[HSE06] cubic gallium(III) arsenide, complex of N substituting for As and antisite Ga on the As sublattice (remark: another spin is within 0.1 eV): μ_spin(q = 0) = 2 μ_B
[HSE06] 2H-aluminium nitride, Ca substituting for Al: μ_spin(q = +1) = 2 μ_B, μ_spin(q = 0) = 1 μ_B, μ_spin(q = -1) = 0 μ_B
[HSE06] cubic indium sesquioxide, complex of the O vacancy and C substituting for O (remark: C_O–v_O(+6) may not be converged): μ_spin(q = +6) = 0 μ_B
[HSE06] alpha-quartz silicon dioxide (P3₂21), complex of a Cu interstitial defect and C substituting for Si (remark: C_Si–Cu_i(-3) can rearrange into a lower defect; the host may rearrange around C_Si–Cu_i(-3); some electrons of C_Si–Cu_i(-3) may be the host's own; C_Si–Cu_i(-3) may not be converged; C_Si–Cu_i can rearrange into a lower defect): μ_spin(q = -3) = 0 μ_B
[HSE06] 4H-carborundum (P6₃mc), complex of B substituting for Si and Al substituting for Si: μ_spin(q = 0) = 0 μ_B, μ_spin(q = -1) = 1 μ_B, μ_spin(q = -2) = 0 μ_B